Calculated properties

At the r²SCAN+rVV10 shifted to the HSE06 gap level, Na₃Bi₃US₈ (sodium bismuth uranium sulfide) (space group R-3m) shows a RI at 589 nm (polarization ⊥ c) of 2.79 and a c-axis refractive index at 589 nm of 2.49.

According to r²SCAN shifted to the HSE06 gap, RbInMo2O8 (space group Pnma) has a RI at 589 nm (along a) of 1.94, a refractive index along the b axis at 589 nm of 1.90 and a c-axis refractive index at 589 nm of 1.93.

At the r²SCAN+U shifted to the HSE06 gap level, VOF₂ (space group C2) shows a refractive index at 589 nm nearly parallel to a* of 1.66, a RI at 589 nm (3° from the c axis) of 1.98 and a refractive index along the b axis at 589 nm of 1.99.

According to r²SCAN shifted to the HSE06 gap + SOC, NaLi₂SbBr₆ (space group R3) has a RI at 589 nm (polarization ⊥ c) of 2.22 and a c-axis refractive index at 589 nm of 2.18.

According to r²SCAN+U shifted to the HSE06 gap, Na₂MoF₆ (sodium molybdenum fluoride) (space group P4₂/mnm) has a RI at 589 nm (polarization ⊥ c) of 1.50 and a c-axis refractive index at 589 nm of 1.52.

According to r²SCAN+rVV10 shifted to the HSE06 gap, ordered Hg₀.₅Cd₀.₅S (space group R3m) has a RI at 589 nm (polarization ⊥ c) of 2.67 and a c-axis refractive index at 589 nm of 2.65.

At the r²SCAN shifted to the HSE06 gap level, Zn₂P₄O₁₂·8H₂O (space group P-1) shows a refractive index at 589 nm in a direction 34° from the b axis of 1.52, a n (λ = 589 nm, E at 20° to a) of 1.52 and a RI at 589 nm (44° from the c axis) of 1.55.

At the r²SCAN shifted to the HSE06 gap level, YWB₄ (yttrium tungsten boride) (space group Pbam) shows a RI at 589 nm (along a) of 3.51, a refractive index along the b axis at 589 nm of 4.05 and a c-axis refractive index at 589 nm of 3.76.

At the r²SCAN+rVV10 shifted to the HSE06 gap level, KCeGeS₄ (space group P2₁) shows a n(589 nm) nearly ⊥ ab of 2.05, a refractive index along the b axis at 589 nm of 2.10 and a n (λ = 589 nm, E at 4° to a) of 2.14.

According to r²SCAN+rVV10 shifted to the HSE06 gap, Tl₃AcU₂Te₆ (thallium actinium uranium telluride) (space group C2/m) has a refractive index along the b axis at 589 nm of 2.62, a RI at 589 nm (along a) of 2.67 and a refractive index at 589 nm normal to the ab plane of 3.16.

At the r²SCAN shifted to the HSE06 gap level, Na₂C₃O₂ (space group C2/c) shows a RI at 589 nm (4° from the c axis) of 1.50, a refractive index at 589 nm nearly parallel to a* of 1.66 and a refractive index along the b axis at 589 nm of 1.91.

At the r²SCAN+rVV10 shifted to the HSE06 gap level, C₆H₈O₆ (space group P2₁) shows a n (λ = 589 nm, E at 16° to a) of 1.59, a RI at 589 nm (19° from the c axis) of 1.64 and a refractive index along the b axis at 589 nm of 1.65.